DFT results

## ordered Cd0.75Zn0.25Se (space group P-43m, No. 215)
r2SCAN and r2SCAN+rVV10 results
maximum Pockels coefficient r_max: 4.08 pm/V
maximum n³r: 68.1 pm/V
maximum n³r/ε with ε along the applied field: 6.92 pm/V
real part of the refractive index: 2.555